Simulation summary

SrSnSSe (Pmm2) by PBEsol → unit cell volume (4 atoms) 109.0 Å³, volume per atom 27.24 Å³
monoclinic samarium sesquioxide by AM05 → unit cell volume (30 atoms) 441.9 Å³